formula  space group  theory  Drude plasma energy (mean over directions) [eV]  Drude plasma energy (in the basal plane) [eV]  Drude plasma energy (along c) [eV]  resistivity times mean free path, ρλ (mean over directions) [10⁻¹⁶ Ω m²]  resistivity times mean free path, ρλ (in the basal plane) [10⁻¹⁶ Ω m²]  resistivity times mean free path, ρλ (along c) [10⁻¹⁶ Ω m²]
tetragonal Mg<sub>2</sub>YZn<sub>3</sub>  P4/mmm, #123  PBEsol  5.438  5.725  4.811  11.54  10.49  14.42